Calculations on Y3InO6 in Ia-3 with r2SCAN yield a net magnetization of 0.00 μ_B/atom.
Calculations on rhombohedral NaN$_{3}$ with r2SCAN yield a net magnetization of 0.00 μ_B/atom.